Computed values

LiHoP4O12 [No. 15]; r2SCAN; compression modulus: 62 GPa
AlB2N3 [No. 36]; r2SCAN; maximum first-shell bond length around boron: 1.642 angstrom
Ca2Fe7O11 [C2/m], (001) surface, ending in CaO over O and Fe, from the bulk band edges; r2SCAN; conduction band minimum below the vacuum level: 2.12 eV
Ni5ZnAl6 [No. 65]; r2SCAN; colour parameter L*: 77; a*: -3; yellowness (b*): -2; CIELAB chroma: 4
CaLa2FeO6 [C2/m]; r2SCAN+U and HSE06; wavenumber of the highest-lying longitudinal polar phonon: 709 1/cm
CdZn5S4Te2 [No. 8]; HSE06; calculated bandgap energy: 1.79 eV
AgZnAlF6 [No. 163], conduction electrons; HSE06 + spin-orbit coupling; Seebeck coefficient at 600 K and a carrier concentration of 1e+18 cm⁻³: -502 uV/K; Seebeck coefficient at 600 K and a carrier concentration of 1e+19 cm⁻³: -306 uV/K; Seebeck coefficient at 600 K and a carrier concentration of 1e+20 cm⁻³: -133 uV/K
KEuPSe4 [No. 11]; r2SCAN+D4; formation energy from the elements: -1.15 eV/atom
film of MgMoN2 (0001) on TiO2 (110) [P42/mnm]; r2SCAN+rVV10 with HSE06 band edges; valence-band edge of MgMoN2 above that of TiO2: 3.29 eV; conduction-band edge of MgMoN2 above that of TiO2: 1.19 eV
LiY3GeS7 [No. 173]; r2SCAN; energy above hull (E_hull): 0.0 meV/atom; E_coh per atom: 5.03 eV/atom; crystallographic density D_x: 3.87 g/cc; vs measured: density = 3.962 g/cm³ (hexagonal, X-ray density)
Rb5SbO4Cl2 [No. 38]; r2SCAN+rVV10; electron effective mass: 0.56 mₑ
Hg8S3Se4Te [P4/mmm]; HSEsol; calculated bandgap energy: 0.00 eV